ZrCoSbO6 (space group P42nm) by r2SCAN+U => Co RMS displacement per axis at 298 K 0.066 Å, Zr RMS displacement per axis at 298 K 0.066 Å, Sb RMS displacement per axis at 298 K 0.054 Å, O RMS displacement per axis at 298 K 0.075 Å
AgAlTi2 (space group P4/mmm) by HSE (remark: doubtful: a missing or small moment may come from starting with too little spin, or none) => lowest Γ-point phonon frequency excluding acoustic modes (imaginary reported as negative) 162.2 cm^-1
GaTeCl (space group Pnnm), missing chlorine atom (v_Cl) by HSE => donor level (0/+) above Ev 1.63 eV, donor level (0/+) below Ec 1.40 eV, acceptor level (-/0) above Ev 1.69 eV, acceptor level (-/0) below Ec 1.34 eV
Sr2PdUO6 (space group C2/m) by r²SCAN => E above hull 68 meV atom⁻¹, E_coh 5.80 eV per atom, density 6.73 g/cm^3, E_form (SOC) -2.812 eV per atom
Sn4Cu3IrLa2 (space group P-4m2), Sn-119 Mossbauer data by r²SCAN => ⟨δ⟩ relative to CaSnO3 or SnO2 1.78 mm/s
rhombohedral GaF3 (10-14) surface, F termination above GaF, from the bulk band edges by r²SCAN => surface electron affinity 6.26 eV
Ni3Pt3Fe (11-20) surface (space group R3m), d_slab = 5.3 Å by GGA-PBEsol => vacuum work function 4.99 eV
Zr2PtCo3Si2Ge2 (space group Pmm2), 1 + 1 superlattice by GGA-PBEsol => DOS within ~0.4 eV of EF 0.526 states/eV per atom
Fe7Ge (space group I4/mmm) by r²SCAN => plasma energy ħω_p 4.91 eV, rms electron group velocity at EF 4.92 ×10⁵ m/s, resistivity–mean free path product (ρλ) 12.3 ×10⁻¹⁶ Ω m², lowest Drude plasma frequency 4.67 eV, maximum plasma energy ħω_p 5.02 eV, resistivity–mean free path product along the best axis 11.1 ×10⁻¹⁶ Ω m²
Sn7TiO16 (space group Immm), aluminum atom occupying a titanium lattice site (Al_Ti), under the most favorable growth conditions for the defect by r2SCAN with HSE06 band edges (remark: further charges may be stable) => defect formation energy at the valence band maximum (q = 0) 1.70 eV, defect formation energy at the valence band maximum (q = -1) 2.63 eV
Pa3LaN6 (space group P21/m) by r2SCAN with spin–orbit coupling => r²SCAN bandgap including SOC 1.08 eV
ordered Cd0.75Hg0.25S0.75Se0.25 (010) surface (space group Cm), d_slab = 4.2 Å by HSE => mean distance to the closest neighbouring atom 2.473 Å, film thickness (nucleus to nucleus) 2.855 Å, shortest interatomic distance 2.455 Å
TaZn2N3 (space group Cmc21), self-trapped hole (STH) by r²SCAN (remark: no self-trapped carrier was found) => EST 0.00 eV
La2Au2Sn (space group P4/mbm) by r²SCAN => Fermi-level density of states g(EF) in the presence of SOC 0.49 per eV per atom
Sc2Mg2Pd (space group I4/mmm) by r²SCAN => modulus of rigidity 35.7 GPa, E 89.9 GPa, negative ratio of transverse to axial strain 0.26, density 3.85 g/cm^3, inverse volume compressibility 60.8 GPa, elastic anisotropy (universal index) 0.67
ordered CaTe0.75Se0.25 (space group Cmmm) by r2SCAN+rVV10 => E above hull 21 meV atom⁻¹, E_coh 4.39 eV per atom, density 4.25 g/cm^3, E_form (SOC) -2.000 eV per atom
YB2C2 (space group P4/mbm) by r²SCAN (remark: without LO-TO splitting) => highest Γ-point phonon frequency 1332 cm^-1
CuAlTe2 (space group I-42d), neutral Te vacancy, Te-rich by r2SCAN+rVV10 => unrelaxed defect formation energy 4.29 eV, change in total magnetic moment 0.0 μ_B
AgTeF6 (space group Fm-3m) by SevenNet-0 (machine-learned potential) => E_form -1.77 eV per atom
Sn3In2S7 (space group P21/m), hole transport by r2SCAN with spin–orbit coupling (remark: The undoped crystal's own electrons and holes change the coefficient by 10 μV/K or more up to 10¹⁸ per cm³ at 600 K and up to 10¹⁹ at 900 K, and the second set's often at heavier doping and lower temperature too. Those values hang on the gap, and on giving electrons and holes the same relaxation time. r2SCAN usually makes a gap too narrow. HSE06 gives these bands a gap of 1.02 eV) => maximum power factor divided by relaxation time at 300 K 5.1 ×10¹⁰ W/(m K² s), maximum power factor divided by relaxation time at 600 K 8.5 ×10¹⁰ W/(m K² s), maximum power factor divided by relaxation time at 900 K 12 ×10¹⁰ W/(m K² s)
Ca4AsPO (space group I4mm), missing arsenic atom (v_As) by r2SCAN with HSE06 band edges (remark: further charges may be stable) => triple donor level (2+/3+) above Ev 0.18 eV, triple donor level (2+/3+) below Ec 1.85 eV, double donor level (+/2+) above Ev 0.96 eV, double donor level (+/2+) below Ec 1.07 eV, donor level (0/+) above Ev 2.02 eV, donor level (0/+) below Ec 0.01 eV
BiS2 (space group C2/m) by r2SCAN+rVV10 => E above hull 48 meV atom⁻¹, E_coh 3.23 eV per atom, density 5.68 g/cm^3, E_form (SOC) -0.225 eV per atom
Mo2V (21-30) surface (space group P-3m1) by r²SCAN => surface formation energy 3.22 J m-2
Ga6As5Sb (space group P3m1), in the unit cell of Al6As5Sb by r²SCAN => mean distance to the closest neighbouring atom 2.471 Å, avg. NN distance at the Ga site (4 neighbors) 2.496 Å
Ga2Li3 (space group R-3m) by r²SCAN => width of the photon-energy range with hyperbolic dispersion 0.00 eV, absorptive part ε2 of the interband dielectric function averaged from 800 to 2500 nm 3.5
PdSr2 (101) surface (space group Pnma) by r²SCAN => surface formation energy 0.40 J m-2
CuV5 (space group P4/mmm) by BEEF-vdW (remark: without LO-TO splitting) => highest Γ-point phonon frequency 278 cm^-1
MnSrSbF (space group P4/nmm) by r²SCAN => specific heat cv at 298 K 0.334 J/g·K
Al2GaScS6 (space group C2/c) by r²SCAN => high-frequency edge of the phonon DOS 523 cm^-1, highest LO phonon frequency at Γ 523 cm^-1, average phonon frequency ⟨ω⟩ 246 cm^-1, Debye temperature from the mean lattice vibrational frequency 472 K, width of the widest forbidden frequency range between phonon bands 31 cm^-1, ZPVE 45.7 meV atom⁻¹
Y4Ba3O9 (space group R32), hole transport by HSE06 with spin–orbit coupling (remark: The holes are so heavy that they may hop rather than move in bands, which the calculation assumes) => 600 K Seebeck coefficient when doped to 1e+18 carriers per cubic centimeter 821 μV K⁻¹, 600 K Seebeck coefficient when doped to 1e+19 carriers per cubic centimeter 623 μV K⁻¹, 600 K Seebeck coefficient when doped to 1e+20 carriers per cubic centimeter 425 μV K⁻¹, 600 K Seebeck coefficient when doped to 1e+21 carriers per cubic centimeter 233 μV K⁻¹
GaCo2SrN (space group Cmcm) by r²SCAN => largest on-site spin moment (sphere-integrated) 1.37 μ_B, energy of the most stable non-altermagnetic spin configuration with respect to the most stable altermagnetic one -159 meV per magnetic atom
ordered Sn0.5Ge0.5 (space group Amm2), uniaxial strain ∥ [100]: -1.5%, transverse dimensions constant by r²SCAN (remark: doubtful) => strain-induced change in total energy 1.945 meV atom⁻¹